Calculated properties

InTeF (space group P2₁/m) by r2SCAN+rVV10 → Pugh's ratio B/G 3.61, longitudinal wave velocity 2.43 km/s, transverse sound velocity 1.09 km/s, Debye-averaged speed of sound 1.23 km/s, Debye temp. 126 K, lower limit of lattice thermal conductivity 0.30 W/(m K)
CsMo₂O₂(PO₄)(P₂O₇) (space group P2/c) by r2SCAN+U → Pugh's ratio B/G 1.45, longitudinal wave velocity 3.71 km/s, transverse sound velocity 2.22 km/s, Debye-averaged speed of sound 2.46 km/s, Debye temp. 296 K, lower limit of lattice thermal conductivity 0.74 W/(m K)
MgNi₄Ga₃ (space group R3̄m) by r2SCAN (remark: metallic, and in good metals electrons carry most of the heat) → Pugh's ratio B/G 2.64, longitudinal wave velocity 5.31 km/s, transverse sound velocity 2.66 km/s, Debye-averaged speed of sound 2.99 km/s, Debye temp. 386 K, lower limit of lattice thermal conductivity 1.1 W/(m K)
YCoSi (space group P4/nmm) by r2SCAN (remark: metallic, and in good metals electrons carry most of the heat) → Pugh's ratio B/G 1.57, longitudinal wave velocity 5.66 km/s, transverse sound velocity 3.32 km/s, Debye-averaged speed of sound 3.68 km/s, Debye temp. 422 K, lower limit of lattice thermal conductivity 1.0 W/(m K)